Computed values

| formula | symmetry | theory | average QTAIM atomic volume of La [Å³] | average QTAIM atomic volume of Sn [Å³] | average QTAIM atomic volume of O [Å³] |
|---|---|---|---|---|---|
| La3SnO | Imm2 | r2SCAN+rVV10 | 27.5 | 43.6 | 13.4 |